{"compound": "Ir4YBiO12", "space_group": "C2/m", "method": "DFT-LDA", "remark": "another spin order may be lower", "magnetic moment [μB per formula unit]": 3.07}
{"compound": "tetragonal Ge2LaRh2", "space_group": "I4/mmm, tetragonal", "method": "r2SCAN+rVV10", "net magnetic moment [μB per formula unit]": 0.00}